Simulation summary

Q: What does r2SCAN+rVV10 give for the tetragonal In(101)/tetragonal PdHg(110) interface?
A: The interfacial work of separation is 1.67 J/m², the minimum interfacial distance is 2.76 Å and the work function difference (In minus PdHg) is -0.509 eV.

Q: What does r2SCAN+rVV10 give for the cubic Fe(100)/tetragonal YSi2(001) interface?
A: The interfacial work of separation is 4.21 J/m², the minimum interfacial distance is 2.34 Å and the work function difference (Fe minus YSi2) is -0.58 eV.

Task: estimate the r2SCAN+rVV10 result for the tetragonal TaAs(101)/monoclinic SrBiO3(10-1) interface (remark: this method failed a lab check: work of separation).
Answer: interfacial work of separation 3.80 J/m²

Q: What does r2SCAN+rVV10 give for the tetragonal SrHCl(001)/cubic CdO(100) interface?
A: The interfacial work of separation is 0.38 J/m², the minimum interfacial distance is 2.74 Å and the interface dipole potential step ΔV is 0.15 eV.